Calculated properties

r2SCAN meta-GGA predicts that Tb3Te4Br (space group Pnma) (remark: 4f moments left out) has a net magnetic moment of 0.00 μB per atom.

PBEsol+DMFT at 600 K with a fixed double counting predicts that Zr3Fe4Ge4 (space group I4/mmm) (double counting: fixed, kelvin: 600) has a magnetic ions' share of the states at the poorer edge of the gap by DMFT, taken as 0 if there is no gap or a wide band sets it of 0.0 %.